Computed values

Task: estimate the r2SCAN+U result for MnFe₂Sb₂P₆O₂₄ (space group R3̄) (at 300 kelvin).
Answer: cubic forces at classical thermal displacements percent of harmonic 13, four phonon percent of heat carrying phonons scattering 28 and tunnelling percent of conductivity 49

Q: What does r2SCAN+rVV10 give for AuPS2 (space group Pm) (at 300 K)?
A: The cubic forces at classical thermal displacements percent of harmonic is 17, the four phonon percent of heat carrying phonons scattering is 16 and the tunnelling percent of conductivity is 0.00.

Task: estimate the r2SCAN meta-GGA result for La₂O₂Se (space group P3̄m1) (at 300 kelvin).
Answer: cubic forces at classical thermal displacements percent of harmonic 14, four phonon percent of heat carrying phonons scattering 5 and tunnelling percent of conductivity 1

Q: What does r2SCAN meta-GGA give for GaAl3N4 (space group Pm) (at 300 K)?
A: The cubic forces at classical thermal displacements percent of harmonic is 13, the four phonon percent of heat carrying phonons scattering is 2 and the tunnelling percent of conductivity is 0.00.

Task: estimate the r2SCAN+U result for Ba5Nd8Mn4O21 (space group I4/m) (at 300 K).
Answer: cubic forces at classical thermal displacements percent of harmonic 15, four phonon percent of heat carrying phonons scattering 15 and tunnelling percent of conductivity 53

Q: What does r2SCAN+rVV10 give for AlIn₂Sb₃ (space group I4̄m2) (at 600 kelvin)?
A: The cubic forces at classical thermal displacements percent of harmonic is 25, the four phonon percent of heat carrying phonons scattering is 31 and the tunnelling percent of conductivity is 2.

Q: What does r2SCAN meta-GGA give for Li4Ca3Si2N6 (space group C2/m) (at 300 K)?
A: The cubic forces at classical thermal displacements percent of harmonic is 16, the four phonon percent of heat carrying phonons scattering is 10 and the tunnelling percent of conductivity is 11.

Task: estimate the r2SCAN meta-GGA result for Al₃Fe (space group P4₂/mnm) (at 300 kelvin).
Answer: cubic forces at classical thermal displacements percent of harmonic 13, four phonon percent of heat carrying phonons scattering 6 and tunnelling percent of conductivity 4